* LaDyCu2Si2 [P-3m1]: PBEsol (remark: another spin order may be lower) net moment 4.87 μB per formula unit
* HfIrZn [Cmcm]: r²SCAN net magnetic moment per formula unit 0.00 μB
* Ba5SrPb2Ti3SnO18 [Cm]: r²SCAN net magnetic moment per formula unit 0.00 μB
* CaHgNi4 [F-43m]: HSE06 (remark: doubtful: the run may have ended in a false, metastable or unconverged electronic or spin state; another spin order may be lower) total magnetic moment per formula unit 2.05 μB